* Ag2PtY5 in #55: DFT-r2SCAN real dielectric function ε1(633 nm) -4.9, absorptive part ε2 of the complex permittivity for 633 nm light 14
* ZnAu2Ag3 in #65: DFT-r2SCAN heat of formation -0.09 eV per atom